r²SCAN run on BaCu2S3 [Immm] finished: ρ × λ (worst axis) = 40.1 ×10⁻¹⁶ Ω m²
r2SCAN+rVV10 run on BaYbPBr [R3m] finished: ρ × λ (worst axis) = 124 ×10⁻¹⁶ Ω m², spin polarization P of the electric current = 30 %
r²SCAN run on monoclinic Y6Ga2S [P21/c] finished: ρ × λ (worst axis) = 101 ×10⁻¹⁶ Ω m², spin polarization P of the electric current = 75 %
r²SCAN run on rhombohedral MgCr4S8 [R3m] finished: ρ × λ (worst axis) = 243 ×10⁻¹⁶ Ω m², spin polarization P of the electric current = 100 %
r2SCAN+rVV10 run on monoclinic Ba6RhF [C2/m] finished: ρ × λ (worst axis) = 47.1 ×10⁻¹⁶ Ω m², spin polarization P of the electric current = 10 %
r²SCAN run on hexagonal CaMg2Ga6 [P6/mmm] finished: ρ × λ (worst axis) = 15.4 ×10⁻¹⁶ Ω m²
r²SCAN run on tetragonal Hf4TiZn [P4/mmm] finished: ρ × λ (worst axis) = 24.5 ×10⁻¹⁶ Ω m²
r²SCAN run on trigonal Y3ScC2Te2 [P3m1] finished: ρ × λ (worst axis) = 174 ×10⁻¹⁶ Ω m²
r²SCAN run on tetragonal Rh2InSn [P4/mmm] finished: ρ × λ (worst axis) = 15.2 ×10⁻¹⁶ Ω m²
r²SCAN run on hexagonal Mg2Au [P-62m] finished: ρ × λ (worst axis) = 14.4 ×10⁻¹⁶ Ω m²
r²SCAN run on tetragonal Mn3P [I-4] finished: ρ × λ (worst axis) = 51.6 ×10⁻¹⁶ Ω m²
r²SCAN run on NbPt6Cu [P4/mmm] finished: ρ × λ (worst axis) = 13.1 ×10⁻¹⁶ Ω m²
r²SCAN run on tetragonal Ta4Nb3Ru [P4/mmm] finished: ρ × λ (worst axis) = 17.7 ×10⁻¹⁶ Ω m²
r²SCAN run on Ba2ZnIn3Al4 [P-4m2] finished: ρ × λ (worst axis) = 71.8 ×10⁻¹⁶ Ω m²
r²SCAN run on monoclinic ScPt2Ga2 [P21/m] finished: ρ × λ (worst axis) = 46.3 ×10⁻¹⁶ Ω m²
r²SCAN run on orthorhombic La2Ni2Ga [Cmmm] finished: ρ × λ (worst axis) = 29.1 ×10⁻¹⁶ Ω m²
r²SCAN run on monoclinic Ti6Pt5Ga [C2/m] finished: ρ × λ (worst axis) = 23.1 ×10⁻¹⁶ Ω m²
r2SCAN+rVV10 run on monoclinic SrRhPdBi2 [P21/m] finished: ρ × λ (worst axis) = 96.3 ×10⁻¹⁶ Ω m²
r²SCAN run on tetragonal Ca2ScPd4Ga3 [P-4m2] finished: ρ × λ (worst axis) = 44.2 ×10⁻¹⁶ Ω m²
r2SCAN+rVV10 run on monoclinic La6BiP2S3 [C2/m] finished: ρ × λ (worst axis) = 35.1 ×10⁻¹⁶ Ω m²
r²SCAN run on rhombohedral Ba2NiRhGa6 [R-3m] finished: ρ × λ (worst axis) = 35.9 ×10⁻¹⁶ Ω m²
r²SCAN run on monoclinic Y4AsPS2 [P2/m] finished: ρ × λ (worst axis) = 19.1 ×10⁻¹⁶ Ω m²
r²SCAN run on tetragonal Nb5Au2 [I4/mmm] finished: ρ × λ (worst axis) = 19.4 ×10⁻¹⁶ Ω m²
r2SCAN+rVV10 run on monoclinic Rb3Pu2HfS6 [C2/m] finished: ρ × λ (worst axis) = 387 ×10⁻¹⁶ Ω m², spin polarization P of the electric current = 100 %